DFT results

hybrid DFT (HSE06) gives CaMnTc2O6 in #146 a formation energy per atom of -1.98 eV per atom. DFT (r2SCAN) gives MgAl2O4 spinel in #227 a m_e* of 0.39 m0. DFT (PBEsol) predicts that periclase (MgO) has an a-axis lattice constant of 4.216 Å, a D_calc of 3.571 g/cm3, an average nearest-neighbor distance of 2.108 Å and a smallest separation between any magnesium atom and another atom of 2.108 Å. In experiments on MgO (Fm-3m), a = 4.21 Å (face-centered cubic, single crystal) and the density is 3.584 g/cm³ (rock salt, 298 K, X-ray density). DFT (r2SCAN) gives CaSbO2I in #107 a formation energy per atom of -1.98 eV per atom.